{"formula": "single-layer WSSe (Se side down) in contact with TiC(100)", "xc": "r2SCAN+rVV10", "rigid work of separation [J/m²]": 0.424, "equilibrium interlayer distance deq [Å]": 3.276, "work function Φ of the contact [eV]": 4.682, "vacuum level change (sheet-covered minus bare surface) [eV]": 0.527}
{"formula": "monolayer WSSe (S side down) on TiN(100)", "xc": "r2SCAN+rVV10", "rigid work of separation [J/m²]": 0.658, "equilibrium interlayer distance deq [Å]": 2.97, "work function Φ of the contact [eV]": 2.86, "vacuum level change (sheet-covered minus bare surface) [eV]": 0.645}
{"formula": "monolayer SnSe on Mg(10-10)", "xc": "r2SCAN+rVV10", "rigid work of separation [J/m²]": 0.778, "equilibrium interlayer distance deq [Å]": 2.43, "work function Φ of the contact [eV]": 3.71, "vacuum level change (sheet-covered minus bare surface) [eV]": 0.173}
{"formula": "monolayer GaSe on RuAl(110)", "xc": "r2SCAN+rVV10", "rigid work of separation [J/m²]": 0.980, "equilibrium interlayer distance deq [Å]": 2.537, "work function Φ of the contact [eV]": 4.866, "vacuum level change (sheet-covered minus bare surface) [eV]": -0.558}